{"formula": "Sc5HfAu6", "sg": "Immm", "xc": "r2SCAN", "ε1 at 633 nm": -2.1, "imaginary permittivity ε″ at 633 nm": 7.9}
{"formula": "monoclinic Al8As5PSb2", "sg": "Pm", "case": "neutral aluminum-site vacancy (V_Al) (site 6 of 8), supercell of 64 atoms", "xc": "r2SCAN", "mean radial displacement of the defect's first coordination shell (positive outward) [Å]": -0.269, "largest host-atom relaxation distance [Å]": 0.662}
{"formula": "Ca2YCu3", "sg": "P4/mmm", "xc": "MS-B86bl", "density of states N(E) averaged over approximately EF ± 0.2 eV [states/eV per atom]": 0.712}
{"formula": "orthorhombic AlCa4Cu3", "sg": "Pmm2", "case": "silver replacing copper (Ag_Cu) (site 1 of 3), substitution level 1/12", "xc": "PBEsol", "density of states N(E) averaged over approximately EF ± 0.4 eV [states/eV per atom]": 0.663}